[PBEsol+DMFT at 1200 K with U = 7 eV and J = 0.7 eV] monoclinic NiPrTeO₆ (space group C2, no. 5), u: 7.0, j: 0.7, double counting: following, kelvin: 1200 (remark: 4f levels left out): magnetic-ion contribution to the states at the poorer edge of the DMFT gap (0 if there is no gap or a wide band sets it) = 1 %
[PBEsol+DMFT at 600 K with J = 0.45 eV] Mg2NiO2(BO3) (space group Pbam), j: 0.45, double counting: following, kelvin: 600: magnetic-ion contribution to the states at the poorer edge of the DMFT gap (0 if there is no gap or a wide band sets it) = 54 %
[PBEsol+DMFT at 600 K] tetragonal CrMgLiF₆ (space group P4₂nm, no. 102), double counting: following, kelvin: 600: magnetic-ion contribution to the states at the poorer edge of the DMFT gap (0 if there is no gap or a wide band sets it) = 87 %, average long-lived magnetic moment of the Cr atoms from DMFT = 2.9 μB
[PBEsol+DMFT at 600 K with a fixed double counting] trigonal ZnCo₅ (space group P3̄m1, no. 164), double counting: fixed, kelvin: 600: magnetic-ion contribution to the states at the poorer edge of the DMFT gap (0 if there is no gap or a wide band sets it) = 0.0 %, average long-lived magnetic moment of the Co atoms from DMFT = 1.1 μB
[PBEsol+DMFT at 600 K] Ba5Mo2Tc2O15 (space group P-3m1), double counting: following, kelvin: 600: magnetic-ion contribution to the states at the poorer edge of the DMFT gap (0 if there is no gap or a wide band sets it) = 24 %
[PBEsol+DMFT at 600 K] monoclinic Nb₂MnS₄ (space group Pc, no. 7), double counting: following, kelvin: 600: magnetic-ion contribution to the states at the poorer edge of the DMFT gap (0 if there is no gap or a wide band sets it) = 4 %
[PBEsol+DMFT at 600 K] cubic ZnFe₂Ti (space group Fm3̄m, no. 225), kelvin: 600: magnetic-ion contribution to the states at the poorer edge of the DMFT gap (0 if there is no gap or a wide band sets it) = 0.0 %
[PBEsol+DMFT at 600 K with a fixed double counting] cubic FeNi₂Ge (space group Fm3̄m, no. 225), double counting: fixed, kelvin: 600: magnetic-ion contribution to the states at the poorer edge of the DMFT gap (0 if there is no gap or a wide band sets it) = 0.0 %
[PBEsol+DMFT at 600 K with U = 9 eV] TbCrO4 (space group I41/a), u: 9.0, double counting: following, kelvin: 600 (remark: 4f levels left out): magnetic-ion contribution to the states at the poorer edge of the DMFT gap (0 if there is no gap or a wide band sets it) = 0.0 %
[PBEsol+DMFT at 600 K] MnGe(BO3)2 (space group R-3), double counting: following, kelvin: 600: magnetic-ion contribution to the states at the poorer edge of the DMFT gap (0 if there is no gap or a wide band sets it) = 5 %, average long-lived magnetic moment of the Mn atoms from DMFT = 4.9 μB
[PBEsol+DMFT at 600 K] tetragonal MnLaPO (space group P4/nmm, no. 129), double counting: following, kelvin: 600: magnetic-ion contribution to the states at the poorer edge of the DMFT gap (0 if there is no gap or a wide band sets it) = 34 %
[PBEsol+DMFT at 600 K] Sr3CrSbO3 (space group P63/m), double counting: following, kelvin: 600: magnetic-ion contribution to the states at the poorer edge of the DMFT gap (0 if there is no gap or a wide band sets it) = 0.0 %
[PBEsol+DMFT at 600 K with a fixed double counting] cubic Mn₃CaC₄ (space group P4̄3m, no. 215), double counting: fixed, kelvin: 600: magnetic-ion contribution to the states at the poorer edge of the DMFT gap (0 if there is no gap or a wide band sets it) = 0.0 %
[PBEsol+DMFT at 600 K] Sr2CrRuO6 (space group I4/m), double counting: following, kelvin: 600: magnetic-ion contribution to the states at the poorer edge of the DMFT gap (0 if there is no gap or a wide band sets it) = 46 %
[PBEsol+DMFT at 600 K with U = 6.8 eV and a fixed double counting] tetragonal Pd₂IrCo₂ (space group I4/mmm, no. 139), u: 6.8, double counting: fixed, kelvin: 600: magnetic-ion contribution to the states at the poorer edge of the DMFT gap (0 if there is no gap or a wide band sets it) = 0.0 %
[PBEsol+DMFT at 1200 K with a fixed double counting] tetragonal Co₅H (space group I4/m, no. 87), double counting: fixed, kelvin: 1200: magnetic-ion contribution to the states at the poorer edge of the DMFT gap (0 if there is no gap or a wide band sets it) = 0.0 %
[PBEsol+DMFT at 600 K with a fixed double counting] tetragonal Al₄Fe₁₆Nb₆Si₃ (space group I4/mmm, no. 139), double counting: fixed, kelvin: 600: magnetic-ion contribution to the states at the poorer edge of the DMFT gap (0 if there is no gap or a wide band sets it) = 0.0 %
[PBEsol+DMFT at 600 K with a fixed double counting] hexagonal Co₂La₂Cl (space group P6̄m2, no. 187): magnetic-ion contribution to the states at the poorer edge of the DMFT gap (0 if there is no gap or a wide band sets it) = 0.0 %
[PBEsol+DMFT at 600 K with a fixed double counting] orthorhombic InFeMgS₄ (space group Imma, no. 74), double counting: fixed, kelvin: 600: magnetic-ion contribution to the states at the poorer edge of the DMFT gap (0 if there is no gap or a wide band sets it) = 0.0 %
[PBEsol+DMFT at 600 K with a fixed double counting] cubic ZnRh₂Co (space group Fm3̄m, no. 225), double counting: fixed, kelvin: 600: magnetic-ion contribution to the states at the poorer edge of the DMFT gap (0 if there is no gap or a wide band sets it) = 0.0 %, average long-lived magnetic moment of the Co atoms from DMFT = 1.9 μB
[PBEsol+DMFT at 600 K with a fixed double counting] rhombohedral Cr₁₂LaB₆ (space group R3̄m, no. 166), double counting: fixed, kelvin: 600: magnetic-ion contribution to the states at the poorer edge of the DMFT gap (0 if there is no gap or a wide band sets it) = 0.0 %
[PBEsol+DMFT at 600 K] tetragonal Hf₃MnN₃ (space group P4/mmm, no. 123), double counting: following, kelvin: 600: magnetic-ion contribution to the states at the poorer edge of the DMFT gap (0 if there is no gap or a wide band sets it) = 0.0 %
[PBEsol+DMFT at 600 K] NiMn2O4 (space group Imma), double counting: following, kelvin: 600: magnetic-ion contribution to the states at the poorer edge of the DMFT gap (0 if there is no gap or a wide band sets it) = 37 %
[PBEsol+DMFT at 600 K] tetragonal Fe₂Ba₃O₆ (space group I4/mmm, no. 139), double counting: following, kelvin: 600: magnetic-ion contribution to the states at the poorer edge of the DMFT gap (0 if there is no gap or a wide band sets it) = 49 %
[PBEsol+DMFT at 600 K with a fixed double counting] Mn5B2P (space group I4/mcm), double counting: fixed, kelvin: 600: magnetic-ion contribution to the states at the poorer edge of the DMFT gap (0 if there is no gap or a wide band sets it) = 0.0 %
[PBEsol+DMFT at 600 K with a fixed double counting] tetragonal Au₂PtMn₆ (space group I4/mmm, no. 139), double counting: fixed, kelvin: 600: magnetic-ion contribution to the states at the poorer edge of the DMFT gap (0 if there is no gap or a wide band sets it) = 0.0 %
[PBEsol+DMFT at 600 K] tetragonal CoKO₂ (space group I4̄2d, no. 122), double counting: following, kelvin: 600: magnetic-ion contribution to the states at the poorer edge of the DMFT gap (0 if there is no gap or a wide band sets it) = 78 %
[PBEsol+DMFT at 600 K] Sr2FeOsO6 (space group I4/m), double counting: following, kelvin: 600: magnetic-ion contribution to the states at the poorer edge of the DMFT gap (0 if there is no gap or a wide band sets it) = 0.0 %
[PBEsol+DMFT at 600 K] orthorhombic Mn₃MgTe₄ (space group Fdd2, no. 43), double counting: following, kelvin: 600: magnetic-ion contribution to the states at the poorer edge of the DMFT gap (0 if there is no gap or a wide band sets it) = 0.0 %
[PBEsol+DMFT at 600 K with a fixed double counting] orthorhombic VO (space group Pmmn, no. 59), double counting: fixed, kelvin: 600: magnetic-ion contribution to the states at the poorer edge of the DMFT gap (0 if there is no gap or a wide band sets it) = 91 %
[PBEsol+DMFT at 600 K] triclinic NbMnPb₂O₆ (space group P1, no. 1), double counting: following, kelvin: 600: magnetic-ion contribution to the states at the poorer edge of the DMFT gap (0 if there is no gap or a wide band sets it) = 56 %
[PBEsol+DMFT at 600 K with a fixed double counting] Fe₄KSb₁₂ skutterudite, double counting: fixed, kelvin: 600: magnetic-ion contribution to the states at the poorer edge of the DMFT gap (0 if there is no gap or a wide band sets it) = 0.0 %